Simulation summary

Ti<sub>3</sub>S<sub>5</sub>Te (P31m, trigonal) / DFT-LDA / formation enthalpy -1.3 eV/atom
HfTi4Bi4 (I4/m), no spin / r²SCAN / formation enthalpy -0.2 eV/atom
HfMn<sub>2</sub>Pd<sub>8</sub> (C2/m, monoclinic) / r²SCAN / formation enthalpy -0.5 eV/atom
SrZn<sub>5</sub> (P6/mmm, hexagonal) / vdW-DF2 / formation enthalpy -0.2 eV/atom
Nd<sub>3</sub>Ga<sub>3</sub>Ge<sub>2</sub>O<sub>10</sub>S<sub>3</sub> (P-62c, hexagonal) / GGA-PBEsol / formation enthalpy -2.2 eV/atom
Tl3PuSb2Te6 (C2/m) / r²SCAN+rVV10 / formation enthalpy -0.5 eV/atom
Al<sub>7</sub>O<sub>3</sub>(PO<sub>4</sub>)<sub>5</sub> (C2, monoclinic) / r²SCAN / formation enthalpy -2.9 eV/atom
ordered Cd<sub>0.25</sub>Hg<sub>0.75</sub>Se<sub>0.75</sub>Te<sub>0.25</sub> (R3m, rhombohedral) / vdW-DF2 / formation enthalpy -0.3 eV/atom
La<sub>3</sub>Pt<sub>7</sub>Cu<sub>2</sub> (R-3m, rhombohedral) / r²SCAN / formation enthalpy -1.0 eV/atom
LaGaTeSe (Pmc2<sub>1</sub>, orthorhombic) / PET-OMat-S (machine-learned potential) / formation enthalpy -1.3 eV/atom
Cs<sub>2</sub>MnI<sub>5</sub> (P4/mmm, tetragonal) / r²SCAN+U+rVV10 / formation enthalpy -1.2 eV/atom
ordered Cs<sub>0.5</sub>Na<sub>0.5</sub>CdAs (P-3m1, trigonal) / GGA-PBEsol / formation enthalpy -0.4 eV/atom
TiMoRe<sub>2</sub> (I4/mmm, tetragonal) / r²SCAN / formation enthalpy -0.3 eV/atom
sinoite (Si<sub>2</sub>ON<sub>2</sub>) / PBE0 / formation enthalpy -1.7 eV/atom [experiment: formation enthalpy -925 kJ/mol (sinoite, 298.15 K)]
Ba<sub>5</sub>Pb<sub>2</sub>Te<sub>4</sub> (R-3m, rhombohedral) / optB86b-vdW / formation enthalpy -1.5 eV/atom
CuFeGaRhO<sub>5</sub> (Cmc2<sub>1</sub>, orthorhombic) / r²SCAN+U+rVV10 / formation enthalpy -1.3 eV/atom